{"formula": "ordered ZrI2.5Cl0.5", "sg": "Amm2", "xc": "HSE06", "theoretical minimum direct band gap [eV]": 0.98, "theoretical band gap in the presence of spin-orbit coupling [eV]": 0.71, "theoretical SOC-corrected minimum direct gap [eV]": 0.97}
{"formula": "CrFe4Co", "sg": "P4/mmm", "xc": "r2SCAN", "Cr 3d partial density of states at the Fermi level per eV per Cr atom": 1.34, "Fe 3d partial density of states at the Fermi level per eV per Fe atom": 0.50, "Co 3d partial density of states at the Fermi level per eV per Co atom": 0.23}
{"formula": "RbPtO6Br", "sg": "P312", "xc": "PBEsol", "volume [Å³ per atom]": 15.6}
{"formula": "C11b FeAl2", "xc": "r2SCAN+rVV10", "adhesion energy per unit area on MgO(001) at the r²SCAN+rVV10 level [J m⁻²]": 2.03, "γ_int with MgO(001) (r2SCAN+rVV10) [J m⁻²]": 1.03, "ratio of work of adhesion to work of cohesion for the interface with MgO(001) (DFT, r2SCAN+rVV10)": 0.56}
{"formula": "orthorhombic HfSi(110)/tetragonal AgAuF4(110) interface", "xc": "r2SCAN+rVV10 with HSE06 band edges", "remark": "this method failed a lab check: a barrier's change between two metals on one substrate", "Schottky barrier to the conduction band [eV]": 1.20, "Schottky barrier to the valence band [eV]": 1.10}
{"formula": "Ga2SnO3", "sg": "P2_1/m", "xc": "r2SCAN+rVV10", "ΔHf [eV/atom]": -1.49}
{"formula": "TiNiGe half-Heusler", "xc": "LDA", "wavenumber of the lowest-lying optical phonon at the Brillouin zone centre (negative if imaginary) [cm-1]": 253.8}
{"formula": "K2Ca6Si4O15", "sg": "P2/c", "case": "interstitial O (O_i)", "xc": "r2SCAN with HSE06 band edges", "zero-phonon energy for electron capture at a centre of charge 0 [eV]": 3.76, "Franck–Condon relaxation energy on electron trapping by the 0 charge state [eV]": 4.25}
{"formula": "Ba3Al2Si2", "sg": "Immm", "case": "(013) facet, top layer Ba, then Al", "xc": "r2SCAN", "Δz of surface Ba (positive away from the slab center) [angstrom]": -0.16}
{"formula": "TaCr3Al2C2", "sg": "P3m1", "xc": "r2SCAN", "average Bader volume of Ta [Å^3]": 14.5, "average Bader volume of Cr [Å^3]": 11.2, "average Bader volume of Al [Å^3]": 14.6, "average Bader volume of C [Å^3]": 9.9}
{"formula": "Ag3TaF8", "sg": "C222", "xc": "r2SCAN+rVV10 shifted to the HSE06 gap", "zero-frequency electronic refractive index": 1.63, "electronic part of the relative permittivity (εel)": 2.65, "refractive index at 589 nm": 1.65, "long-wavelength Δn": 0.043, "birefringence at a wavelength of 589 nm": 0.040, "Abbe value": 32}
{"formula": "SrCuP", "sg": "F-43m", "xc": "HSE06", "theoretical band gap Eg [eV]": 1.36}
{"formula": "BaP3", "sg": "P2_1/c", "xc": "r2SCAN+rVV10 shifted to the HSE06 gap", "zero-frequency electronic refractive index": 2.98, "electronic part of the relative permittivity (εel)": 8.87, "refractive index at 589 nm": 3.51, "long-wavelength Δn": 0.277, "birefringence at a wavelength of 589 nm": 0.469, "E_onset (direct absorption, α = 1/μm) [eV]": 2.28}
{"formula": "Ta2VC3", "sg": "P-3m1", "case": "neutral C vacancy, C-rich", "xc": "r2SCAN", "defect formation energy [eV]": -0.06}
{"formula": "LaScPtCoZn4", "sg": "Amm2", "xc": "r2SCAN", "volume [Å³ per atom]": 17.9}
{"formula": "PaTaO5", "sg": "C2/c", "xc": "HSE06", "theoretical minimum direct band gap [eV]": 4.43, "theoretical band gap in the presence of spin-orbit coupling [eV]": 4.37, "theoretical SOC-corrected minimum direct gap [eV]": 4.37}